Calculated properties

Crystal; Space group; Case; Theory; Mean atomic volume [Å3/atom]
Ga₄NP₂As; R3m; -; HSE06 hybrid DFT; 18.6
TiVNb₁₆; C2/m; -; GGA-PBEsol; 17.2
KAlS₂; I4̄m2; -; r2SCAN meta-GGA; 22.6
Ni₅GeSi; P4/mmm; -; r2SCAN meta-GGA; 11.5
Co₄Pd; R3̄m; -; r2SCAN meta-GGA; 11.8
2H-tin disulfide; -; -; vdW-DF2; 26.0
Rh4PbBi3; P-6m2; -; GGA-PBEsol; 20.5
MgLa₃N; Pmmm; -; PET-OMat-S (machine-learned potential); 27.9
Pb₃SnO₈; P3₂21; -; r2SCAN meta-GGA; 16.4
CsClF₆; R3̄m; -; mBEEF; 17.9
PdRu₂O₆; P321; -; r2SCAN meta-GGA; 10.4
Y₂Ga₂Se; R3̄m; -1.5% biaxial strain in the (0001) plane; GGA-PBEsol; 21.2
C6H4F4Br2N2; P-1; -; r2SCAN+D3(BJ); 13.3
Zr₃Zn; I4/mmm; -; vdW-DF3-opt2; 20.1
Nb₂CrMo₃; R3̄m; -; HSE06 hybrid DFT; 16.1
Be₂(PO₄)(OH)·2H₂O; P2₁/c; -; r2SCAN+rVV10; 8.9